Calculated properties

1. CsI4 in P2_1/c: r2SCAN+rVV10 elastic modulus c46 -3.8 GPa
2. FePt5 in Cmmm: r2SCAN elastic modulus c44 110 GPa, elastic modulus c55 122 GPa, elastic modulus c66 113 GPa
3. SrFe(PO4)2 in P-1: r2SCAN+U elastic modulus c44 35.5 GPa, elastic modulus c55 40.2 GPa, elastic modulus c66 19.3 GPa, elastic modulus c14 10.2 GPa, elastic modulus c15 15.0 GPa, elastic modulus c16 6.1 GPa
4. NiAsP in Pmn21: r2SCAN elastic modulus c11 219 GPa, elastic modulus c12 134 GPa, elastic modulus c13 53.3 GPa, elastic modulus c22 196 GPa, elastic modulus c23 66.2 GPa, elastic modulus c33 321 GPa
5. CNb6P2 in C2/m: r2SCAN elastic modulus c44 127 GPa, elastic modulus c55 124 GPa, elastic modulus c66 147 GPa, elastic modulus c15 -3.2 GPa, elastic modulus c25 9.9 GPa, elastic modulus c35 -7.3 GPa
6. Ba3Br2O5Sc2 in I4/mmm: r2SCAN+rVV10 elastic modulus c11 148 GPa, elastic modulus c12 78.1 GPa, elastic modulus c13 37.6 GPa, elastic modulus c33 68.9 GPa, elastic modulus c44 35.7 GPa, elastic modulus c66 82.6 GPa
7. CuTe2V in P2_1/m: r2SCAN elastic modulus c46 -3.7 GPa
8. O9Sr4Ta2 in P6_3/m: r2SCAN elastic modulus c11 182 GPa, elastic modulus c12 88.2 GPa, elastic modulus c13 59.0 GPa, elastic modulus c33 116 GPa, elastic modulus c44 42.8 GPa
9. Al2MnSSe3 in P1: r2SCAN elastic modulus c45 0.0 GPa, elastic modulus c46 0.1 GPa, elastic modulus c56 0.6 GPa
10. Nb8Ni in I4/mmm: r2SCAN elastic modulus c11 242 GPa, elastic modulus c12 162 GPa, elastic modulus c13 140 GPa, elastic modulus c33 256 GPa, elastic modulus c44 40.1 GPa, elastic modulus c66 42.2 GPa
11. Ag4CaSb2 in R-3m: r2SCAN elastic modulus c11 115 GPa, elastic modulus c12 54.4 GPa, elastic modulus c13 33.0 GPa, elastic modulus c33 79.2 GPa, elastic modulus c44 10.5 GPa, elastic modulus c14 14.4 GPa
12. Lu5O24Y11 in P1: r2SCAN elastic modulus c11 255 GPa, elastic modulus c12 103 GPa, elastic modulus c13 102 GPa, elastic modulus c22 249 GPa, elastic modulus c23 109 GPa, elastic modulus c33 251 GPa
13. C10H14ClNO3 in P21: r2SCAN+rVV10 elastic modulus c44 3.1 GPa, elastic modulus c55 4.5 GPa, elastic modulus c66 5.3 GPa, elastic modulus c15 -0.3 GPa, elastic modulus c25 0.9 GPa, elastic modulus c35 -2.1 GPa
14. Co2FeO6Sn in R3: r2SCAN+U elastic modulus c15 2.9 GPa
15. MgScInTe3 in Cmcm: r2SCAN+rVV10 elastic modulus c44 1.1 GPa, elastic modulus c55 24.6 GPa, elastic modulus c66 24.7 GPa
16. Zn3Al in C2/m: r2SCAN elastic modulus c46 -19.0 GPa
17. Cs6Fe2O5 in Cm: r2SCAN+U+rVV10 elastic modulus c11 56.6 GPa, elastic modulus c12 26.2 GPa, elastic modulus c13 25.5 GPa, elastic modulus c22 53.7 GPa, elastic modulus c23 20.5 GPa, elastic modulus c33 50.4 GPa
18. Ba2BiPSn in P2_1/m: r2SCAN+rVV10 elastic modulus c44 7.8 GPa, elastic modulus c55 7.5 GPa, elastic modulus c66 6.5 GPa, elastic modulus c15 -4.7 GPa, elastic modulus c25 1.2 GPa, elastic modulus c35 3.0 GPa
19. C12H6O2S2 in P2_1/c: r2SCAN+rVV10 elastic modulus c44 7.2 GPa, elastic modulus c55 13.6 GPa, elastic modulus c66 2.1 GPa, elastic modulus c15 8.3 GPa, elastic modulus c25 -1.8 GPa, elastic modulus c35 1.0 GPa
20. AuLa3Rh8 in R-3m: r2SCAN elastic modulus c11 236 GPa, elastic modulus c12 133 GPa, elastic modulus c13 98.7 GPa, elastic modulus c33 223 GPa, elastic modulus c44 38.2 GPa, elastic modulus c14 14.0 GPa
21. Al2Ru3Zr in P4/mmm: r2SCAN elastic modulus c11 353 GPa, elastic modulus c12 128 GPa, elastic modulus c13 129 GPa, elastic modulus c33 379 GPa, elastic modulus c44 75.7 GPa, elastic modulus c66 105 GPa
22. Ag2S4SnY in P2/m: r2SCAN elastic modulus c44 30.7 GPa, elastic modulus c55 19.6 GPa, elastic modulus c66 18.3 GPa, elastic modulus c15 1.0 GPa, elastic modulus c25 -0.8 GPa, elastic modulus c35 -9.3 GPa
23. K3Ce(PO4)2 in P21/m: r2SCAN+U elastic modulus c11 89.4 GPa, elastic modulus c12 28.4 GPa, elastic modulus c13 34.7 GPa, elastic modulus c22 97.9 GPa, elastic modulus c23 34.8 GPa, elastic modulus c33 134 GPa
24. Pd9Y2Zn in P4/mmm: r2SCAN elastic modulus c11 177 GPa, elastic modulus c12 124 GPa, elastic modulus c13 130 GPa, elastic modulus c33 180 GPa, elastic modulus c44 72.7 GPa, elastic modulus c66 60.9 GPa
25. BiCuO3 in P2_1/c: r2SCAN elastic modulus c44 31.0 GPa, elastic modulus c55 38.4 GPa, elastic modulus c66 41.3 GPa, elastic modulus c15 14.4 GPa, elastic modulus c25 -10.2 GPa, elastic modulus c35 19.6 GPa
26. CoB2O4 in C2/c: r2SCAN+U elastic modulus c44 153 GPa, elastic modulus c55 101 GPa, elastic modulus c66 77.0 GPa, elastic modulus c15 -9.6 GPa, elastic modulus c25 -25.8 GPa, elastic modulus c35 -48.4 GPa
27. As2FeLa in Pmma: r2SCAN elastic modulus c11 154 GPa, elastic modulus c12 42.3 GPa, elastic modulus c13 61.3 GPa, elastic modulus c22 138 GPa, elastic modulus c23 62.3 GPa, elastic modulus c33 142 GPa
28. C3Mo2Sc2 in C2/m: r2SCAN elastic modulus c44 128 GPa, elastic modulus c55 110 GPa, elastic modulus c66 130 GPa, elastic modulus c15 66.3 GPa, elastic modulus c25 20.6 GPa, elastic modulus c35 58.7 GPa
29. RbSi in P-43n: r2SCAN elastic modulus c11 28.6 GPa, elastic modulus c12 9.1 GPa, elastic modulus c44 6.6 GPa
30. Rb2Pt(H2O2)(CN)4 in C2/c: r2SCAN elastic modulus c46 0.3 GPa
31. CdSeO3 in Pnma: r2SCAN elastic modulus c11 120 GPa, elastic modulus c12 49.6 GPa, elastic modulus c13 68.5 GPa, elastic modulus c22 113 GPa, elastic modulus c23 82.6 GPa, elastic modulus c33 146 GPa
32. MgZnMo2N4 in P-3m1: r2SCAN elastic modulus c11 539 GPa, elastic modulus c12 163 GPa, elastic modulus c13 89.8 GPa, elastic modulus c33 613 GPa, elastic modulus c44 68.8 GPa, elastic modulus c14 -13.4 GPa